Simulation summary

Calculations on CaO ([110] axis strained uniaxially by -1.2%) with PET-OMAD-S (machine-learned potential) yield a strain energy E_s of 1.140 meV per atom and a σ (uniaxial, tension positive) of -2.229 GPa.

With rev-vdW-DF2, we obtain for Mo4S3SeTe4 (space group #156) (under biaxial strain of +3% in the (0001) plane) a strain energy E_s of 21.82 meV per atom and an average in-plane stress (tensile positive) of 5.171 GPa.

With DFT-r2SCAN, we obtain for wurtzite AlSb (under biaxial strain of -2.25% in the (0001) plane) a strain energy E_s of 12.46 meV per atom and an average in-plane stress (tensile positive) of -3.104 GPa.

With PET-OMAD-S (machine-learned potential), we obtain for MgCdZn2S4 (space group #121) (under biaxial strain of +0.75% in the (001) plane) a strain energy E_s of 0.493 meV per atom and an average in-plane stress (tensile positive) of 0.493 GPa.

With Stillinger-Weber (force field), we obtain for CdHg2Zn2Se5 (space group I-4m2) (-1% biaxial strain in the (001) plane) a strain energy E_s of 1.438 meV per atom and an average in-plane stress (tensile positive) of -0.895 GPa.

Calculations on La2Sn2O7 (space group #227) ([110] axis strained uniaxially by +3%) with DFT-PBEsol yield a strain energy E_s of 7.764 meV per atom and a σ (uniaxial, tension positive) of 6.035 GPa.

With SevenNet-0 (machine-learned potential), we obtain for HfRhP (space group #62) (under biaxial strain of +3% in the (001) plane) a strain energy E_s of 11.25 meV per atom and an average in-plane stress (tensile positive) of 4.159 GPa.

Calculations on NbP2 (space group #12) (under biaxial strain of -0.5% in the (001) plane) with AM05 yield a strain energy E_s of 0.869 meV per atom and an average in-plane stress (tensile positive) of -1.613 GPa.

Calculations on Rb3CrTe4 (space group #217) (under biaxial strain of -1% in the (001) plane) with MACE-MPA-0 (machine-learned potential) yield a strain energy E_s of 0.661 meV per atom and an average in-plane stress (tensile positive) of -0.241 GPa.

With MACE-MPA-0 (machine-learned potential), we obtain for alpha-NiMoO4 (under biaxial strain of +2.4% in the (001) plane) a strain energy E_s of 6.874 meV per atom and an average in-plane stress (tensile positive) of 3.374 GPa.

Calculations on CsNa2SbSe4 (space group I-42m) (+1.6% uniaxial strain along [100]) with MACE-MPA-0 (machine-learned potential) yield a strain energy E_s of 0.667 meV per atom and a σ (uniaxial, tension positive) of 0.376 GPa.

With PET-OMat-S (machine-learned potential), we obtain for MgScPt (space group #63) ((001)-plane biaxial strain: -4.5%, cell clamped out of plane) a strain energy E_s of 62.38 meV per atom and an average in-plane stress (tensile positive) of -13.10 GPa.

With CHGNet 0.3.0 (machine-learned potential), we obtain for Y2Se3 (space group #164) (sheared by +1.5% between the [1-100] and [0001] axes) a strain energy E_s of 0.368 meV per atom and a τ of 0.296 GPa.

With PET-OMAD-S (machine-learned potential), we obtain for In2Ga2As3Sb (space group #156) ([1-100] axis strained uniaxially by -1.6%) a strain energy E_s of 1.260 meV per atom and a σ (uniaxial, tension positive) of -0.936 GPa.

With PET-MAD-S 1.6 (machine-learned potential), we obtain for HfSiO4 (space group I41/amd) (-2% uniaxial strain along [110]) a strain energy E_s of 2.223 meV per atom and a σ (uniaxial, tension positive) of -3.329 GPa.

With CHGNet 0.3.0 (machine-learned potential), we obtain for Y3NiLiCuAl3 (space group #190) (under biaxial strain of +1.6% in the (0001) plane) a strain energy E_s of 1.750 meV per atom and an average in-plane stress (tensile positive) of 0.750 GPa.

Calculations on Ni (space group Fm-3m) (+1.5% biaxial strain in the (110) plane, other dimensions held) with ADP (force field) yield a strain energy E_s of 6.380 meV per atom and an average in-plane stress (tensile positive) of 6.030 GPa.

With MEAM (force field), we obtain for V3Co (space group #223) ([001] axis strained uniaxially by -1%) a strain energy E_s of 0.645 meV per atom and a σ (uniaxial, tension positive) of -1.605 GPa.

Calculations on MgYIr2Ga2 (space group #164) (under biaxial strain of +2% in the (0001) plane) with MACE-MPA-0 (machine-learned potential) yield a strain energy E_s of 9.869 meV per atom and an average in-plane stress (tensile positive) of 4.361 GPa.

Calculations on Li3YSc2S3Te3 (space group #157) (under biaxial strain of -0.8% in the (10-10) plane) with DFT-r2SCAN yield a strain energy E_s of 0.862 meV per atom and an average in-plane stress (tensile positive) of -0.698 GPa.

With DFT-r2SCAN, we obtain for Mn3Ge (space group #221) (uniaxial ε_[001] = +3%, ε_⊥ = 0) (remark: doubtful) a strain energy E_s of 6.321 meV per atom and a σ (uniaxial, tension positive) of 5.206 GPa.

With DFT-r2SCAN, we obtain for ZrTaRu2 (space group #123) ([100] axis strained uniaxially by +2.4%) (remark: doubtful) a strain energy E_s of 6.666 meV per atom.

Calculations on ordered In0.5Ga0.5N (space group #115) (under biaxial strain of +2% in the (100) plane) with DFT-PBEsol yield a strain energy E_s of 10.14 meV per atom and an average in-plane stress (tensile positive) of 6.069 GPa.

With DFT-r2SCAN, we obtain for Sc4Au3Cu (space group #123) (under biaxial strain of +1.5% in the (001) plane) (remark: doubtful) a strain energy E_s of 4.047 meV per atom.